Calculated properties

Cl1 N1 Pd2 in P4_2
functional: PBE
cell volume (Z = 4): 317.6 Å³

PtAl4 in R-3m
functional: PBEsol
cell volume (hexagonal axes, Z = 3): 235.6 Å³